crystal & space group & method & conventional cell volume [Å³] & number of formula units Z \\
\hline
orthorhombic CaMgO₈Ti₄ & Amm2 & MACE-MPA-0 (machine-learned potential) & 295.9 & 2 \\